- hexagonal close-packed molybdenum: AM05 conventional cell volume (2 atoms) 31.19 Å³